First-principles data

[DFT (r2SCAN)] AgPb(CO3)2 (space group C2/c): net magnetization = 0.0 Bohr magnetons per atom
[r²SCAN+rVV10] Y4SiSb2 (space group I-42d): net magnetization = 0.3 Bohr magnetons per atom
[DFT (r2SCAN)] Ir2CaO5 (space group Pbam) (remark: the magnetic order is undecided): net magnetization = 0.0 Bohr magnetons per atom
[DFT (r2SCAN)] Al2Gd3 (space group P4_2/mnm): net magnetization = 5.0 Bohr magnetons per atom; vs expt.: Al2Gd3 (phase not stated): saturation moment per atom 4.29 μB (polycrystal)
[HSE03] Cu2UP2O10 (space group C2/m), +2% (010) biaxial strain: net magnetization = 0.0 Bohr magnetons per atom
[DFT (r2SCAN)] SnZnCu2Se2S2 (space group Fmm2): net magnetization = 0.0 Bohr magnetons per atom
[DFT (r2SCAN)] Zn3TaZr4 (space group P4/mmm): net magnetization = 0.0 Bohr magnetons per atom
[DFT (r2SCAN)] Ga2NiRh3 (space group P-3m1), uniaxial [1-100] strain of -3%, laterally clamped: net magnetization = 0.3 Bohr magnetons per atom
[DFT (r2SCAN)] ScMg2Zn3 (space group P4/mmm): net magnetization = 0.1 Bohr magnetons per atom
[r²SCAN+rVV10] C6H5O4N3 (space group P2_1/c): net magnetization = 0.0 Bohr magnetons per atom
[r²SCAN+U] MoCa6O8 (space group I4/mmm): net magnetization = 0.0 Bohr magnetons per atom
[r²SCAN+U] Pt4Cu4La16SrBa7O40 (space group C2/m) (remark: the magnetic order is undecided): net magnetization = 0.1 Bohr magnetons per atom
[r²SCAN+rVV10] ScBiTe3 (space group P4/nmm): net magnetization = 0.0 Bohr magnetons per atom
[hybrid DFT (HSE06)] Fe3Ni2 (space group Pmna), (100) surface, 8.0 Å film: net magnetization = 2.2 Bohr magnetons per atom
[DFT (r2SCAN)] SrMnGe (space group P4/nmm): net magnetization = 0.0 Bohr magnetons per atom
[DFT (r2SCAN)] ordered FeSn0.5Ge0.5 (space group P-3m1) (remark: the magnetic order is undecided): net magnetization = 0.8 Bohr magnetons per atom
[DFT (PBEsol)] Rb2RuClBr5 (space group I4mm), on the lattice of Cs2RuClBr5: net magnetization = 0.2 Bohr magnetons per atom
[DFT (r2SCAN)] Mn3MgBa2N4 (space group P-6m2): net magnetization = 0.0 Bohr magnetons per atom
[DFT (r2SCAN)] BaLu2Se4 (space group Cmcm): net magnetization = 0.0 Bohr magnetons per atom
[WC] AlCo2Si (space group Fm-3m), alternating spin-up and spin-down (110) planes: net magnetization = 0.0 Bohr magnetons per atom
[r²SCAN+rVV10] Mo2RuSe4 (space group P-1): net magnetization = 0.0 Bohr magnetons per atom
[r²SCAN+rVV10] Ti2AsF (space group P4/mmm): net magnetization = 0.0 Bohr magnetons per atom
[DFT (r2SCAN)] Pd15CrSb4 (space group P4/mmm): net magnetization = 0.0 Bohr magnetons per atom
[DFT (r2SCAN)] Zr4N (space group Cmce): net magnetization = 0.0 Bohr magnetons per atom
[DFT (r2SCAN)] ordered In0.125Ga0.875As (space group F-43m): net magnetization = 0.0 Bohr magnetons per atom
[DFT (PBEsol)] Cd2ScLaLi2Sb4 (space group P-3m1): net magnetization = 0.0 Bohr magnetons per atom
[r²SCAN+rVV10] CaLi2I4 (space group Cmmm): net magnetization = 0.0 Bohr magnetons per atom
[DFT (PBEsol)] Zn3Ni (space group I4/mmm), with the lattice vectors of NiAu3: net magnetization = 0.0 Bohr magnetons per atom
[DFT (r2SCAN)] Ga10Co2Ti2H (space group I4mm): net magnetization = 0.0 Bohr magnetons per atom
[DFT (r2SCAN)] Ag8AuB7C32N32 (space group Cm): net magnetization = 0.0 Bohr magnetons per atom
[DFT (r2SCAN)] Co2BaS3 (space group Cmcm): net magnetization = 0.0 Bohr magnetons per atom
[hybrid DFT (HSE06)] Co2CrGaO6 (space group R3), -1.6% biaxial strain in the (0001) plane: net magnetization = 0.3 Bohr magnetons per atom